According to hybrid DFT (HSE06), interstitial O (Oᵢ) in monoclinic Bi1 H1 O6 Se2 [No. 9] (remark: further charges may be stable) has an ε(0/-2) − Ev of 2.53 eV and an Ec − ε(0/-2) of 2.35 eV.